Calculated properties

TiHf2NbO8 (P2, No. 3) by PBE (remark: another spin order may be lower) → total magnetic moment per formula unit 0.77 μB
CaH4P2O8 (P-1) by r2SCAN → total magnetic moment per formula unit 0.00 μB
MnFe3PtPd (Pmm2, No. 25) by HSE06 (remark: another spin order may be lower) → total magnetic moment per formula unit 14.24 μB
ScBeAlC2 (P3m1, No. 156) by r2SCAN → total magnetic moment per formula unit 0.00 μB
Sr3VSe5 (Pnma, No. 62) by r2SCAN+D4 → total magnetic moment per formula unit 0.00 μB
CoPd5 (C2/m, No. 12) by r2SCAN → total magnetic moment per formula unit 3.68 μB
Sr2RuNbO6 (P4/mmm, No. 123) by LDA (remark: doubtful) → total magnetic moment per formula unit 0.75 μB
Ti19Se20 (P1, No. 1) by r2SCAN → total magnetic moment per formula unit 0.00 μB
PCl5 (P4/nmm, No. 129) by r2SCAN+rVV10 → total magnetic moment per formula unit 0.00 μB
ZrMoO4 (I41/amd) by r2SCAN → total magnetic moment per formula unit 0.00 μB
FeP (P42/mmc) by PBE → total magnetic moment per formula unit 0.00 μB
TiVPb2S8 (P-3m1) by PBEsol+SOC (remark: another spin order may be lower) → total magnetic moment per formula unit 1.02 μB